First-principles data

With PBEsol, we obtain for Pd3Co2AgIn2 (space group No. 160) a unit-cell volume (hexagonal axes) of 364.9 Å³ and a number of formula units Z of 3.

Calculations on Zn7Mo6O24 (space group No. 2) with r2SCAN+U yield a unit cell volume of 510.2 Å³ and a number of atoms in the cell of 37.

Calculations on YRuZn4 (space group F-43m) with PBEsol yield a volume of the unit cell of 361.8 Å³ and a number of formula units Z of 4.

Calculations on Zr4Ta4Si3Ge (space group No. 107) with r2SCAN yield a unit-cell volume of 438.9 Å³ and a number of formula units Z of 2.